Computed values

| formula | symmetry | method | result |
|---|---|---|---|
| Fe2Al3Si | Fd-3m | r²SCAN | electric field gradient V_zz at Fe 1.00 ×10²¹ V/m²; electric field gradient asymmetry η at the iron nucleus 0.00; electric field gradient V_zz at Al -2.66 ×10²¹ V/m²; electric field gradient asymmetry η at the aluminum nucleus 0.34; absolute value of eQV_zz/h at the aluminum nucleus 9.41 MHz; highest zero-field quadrupole resonance frequency of the Al nuclei 2.76 MHz |
| Zr2IrZn | #11 | r²SCAN | electric field gradient V_zz at Zn 6.85 ×10²¹ V/m²; electric field gradient asymmetry η at the zinc nucleus 0.16; absolute value of eQV_zz/h at the zinc nucleus 20.2 MHz; highest zero-field quadrupole resonance frequency of the Zn nuclei 6.03 MHz |
| Rb3K2TlCl6 | #12 | r2SCAN+rVV10 | electric field gradient V_zz at K 0.34 ×10²¹ V/m²; electric field gradient asymmetry η at the potassium nucleus 0.02; absolute value of eQV_zz/h at the potassium nucleus 0.502 MHz; highest zero-field quadrupole resonance frequency of the K nuclei 0.251 MHz; electric field gradient V_zz at Tl 1.63 ×10²¹ V/m²; electric field gradient asymmetry η at the thallium nucleus 0.70 |
| K4H3Cl | #65 | r2SCAN+rVV10 | electric field gradient V_zz at Cl -0.56 ×10²¹ V/m²; electric field gradient asymmetry η at the chlorine nucleus 0.93; absolute value of eQV_zz/h at the chlorine nucleus 1.11 MHz; highest zero-field quadrupole resonance frequency of the Cl nuclei 0.627 MHz |